CsTlSe (cesium thallium selenide) in C2/m, no. 12
functional: PBEsol
minimum optical phonon frequency ω_min at the Γ point (imaginary modes negative): 27.79 cm^-1
one-third of the trace of the high-frequency dielectric tensor: 5.799
orientationally averaged refractive index in the long-wavelength limit: 2.408

Ca₂ScPt₇Ge₃ (calcium scandium platinum germanide) in I4̄m2, no. 119
functional: r2SCAN
spectral width of the indefinite-permittivity range: 0.00 eV
⟨ε2^inter⟩ (800–2500 nm): 38

VPd2Ag in P4/mmm
functional: r2SCAN
magnetic moment: 0.00 μB/atom

Ba₂Cu₃Ga intermetallic in Pmm2, no. 25
functional: PBEsol
minimum optical phonon frequency ω_min at the Γ point (imaginary modes negative): 64.90 cm^-1